hexagonal YSc5Ga3 (P63/mcm)
functional: r²SCAN
formation energy relative to the convex hull: 44 meV per atom
cohesive energy per atom: 4.15 eV/atom
total density of states (TDOS) at E_F: 0.85 per eV per atom
band value of the electronic specific heat coefficient: 18.00 mJ/(mol K²)
density: 4.54 g/cm3